DFT results

tetragonal Hf₂Si (space group I4/mcm, No. 140), Si-site Au, 1 in 8 by HSEsol => electronic density of states near the Fermi level (within about 0.4 eV) 0.451 states/eV per atom
CuAu(101) on a polar orthorhombic hafnia-type ZrO₂(210) substrate by r2SCAN+rVV10 with HSE06 band edges => Φ_Bn 2.50 eV
cubic TaGaF₆ (space group Fm3̄m, No. 225) by r2SCAN meta-GGA => Ga 4s PDOS per atom integrated over occupied states 1.9, centroid of the occupied Ga 4s PDOS (E_VBM = 0) -0.83 eV, Ga 4p PDOS per atom integrated over occupied states 0.3, centroid of the occupied Ga 4p PDOS (E_VBM = 0) -4.44 eV, Ta 5d PDOS per atom integrated over occupied states 2.0, centroid of the occupied Ta 5d PDOS (E_VBM = 0) -5.13 eV
monoclinic YGdBr₃ (space group C2/m, No. 12) by r2SCAN+rVV10 => magnetization M 0.00 Bohr magnetons per atom
trigonal LiGeBiTe₃(112̄0) surface (space group P3m1, No. 156), 4.3 Å film by HSE06 hybrid DFT => computed band gap 1.73 eV
cubic SrGeO₃ (space group Pm3̄m, No. 221) by r2SCAN meta-GGA => elastic constant C11 332 GPa, elastic constant C12 123 GPa, elastic constant C44 163 GPa
rhombohedral Ti (space group R3̄m, No. 166), spin-orbit: if heavy by isotropic Eliashberg theory in r2SCAN => T_c from the isotropic Eliashberg equations using r2SCAN with any SOC correction applied 9.0 K
orthorhombic Sb₃AsS₆ (space group Cmc2₁, No. 36) by r2SCAN+rVV10 shifted to the HSE06 gap => static index of refraction (electronic only) 2.93, high-frequency dielectric constant ε_∞ 8.56, n(589 nm) 3.45, long-wavelength birefringence 0.128, birefringence at a wavelength of 589 nm 0.301, E_onset (direct absorption, α = 1/μm) 2.26 eV
monoclinic Au₃Ba₆IBr₂ (space group C2/m, No. 12) by r2SCAN+rVV10 => magnitude of e²qQ/h at the Br site 2.96 MHz, highest nuclear quadrupole resonance frequency of bromine 1.59 MHz
monoclinic Al₂InP₂Sb (space group Cm, No. 8) by r2SCAN meta-GGA => ΔH_f -0.40 eV per atom
tetragonal GaRh₃Ca₂Si₄ (space group P4̄m2, No. 115) by r2SCAN meta-GGA => magnitude of e²qQ/h at the Ga site 11.2 MHz, highest nuclear quadrupole resonance frequency of gallium 5.62 MHz
Bi2Cu2ScO4Te2 (space group I4/mmm) by r2SCAN+rVV10 => V_zz at the Bi nucleus -27.2 ×10²¹ V/m², electric field gradient asymmetry η at the bismuth nucleus 0.00, magnitude of e²qQ/h at the Bi site 277 MHz, highest nuclear quadrupole resonance frequency of bismuth 46.2 MHz, V_zz at the Cu nucleus 0.51 ×10²¹ V/m², electric field gradient asymmetry η at the copper nucleus 0.00
K2CaPbBr6 (space group P21/c) by r2SCAN+rVV10 => magnitude of e²qQ/h at the Ca site 0.399 MHz, highest nuclear quadrupole resonance frequency of calcium 0.086 MHz, V_zz at the Pb nucleus 2.80 ×10²¹ V/m², electric field gradient asymmetry η at the lead nucleus 0.84
Ni2AuGa (space group P4/mmm), -2.4% biaxial strain in the (001) plane by DFT (PBEsol) (remark: without LO-TO splitting) => highest Γ-point phonon frequency 252 1/cm
tetragonal BaHI (space group P4/nmm, No. 129) by HSE06 hybrid DFT => computed band gap 3.58 eV
tetragonal InMg₂CuS₄ (space group I4̄2m, No. 121), hole carriers by HSE06 + SOC => thermoelectric power at 900 K and a carrier density of 1e+18 cm⁻³ 816 uV/K, thermoelectric power at 900 K and a carrier density of 1e+19 cm⁻³ 617 uV/K, thermoelectric power at 900 K and a carrier density of 1e+20 cm⁻³ 419 uV/K, thermoelectric power at 900 K and a carrier density of 1e+21 cm⁻³ 224 uV/K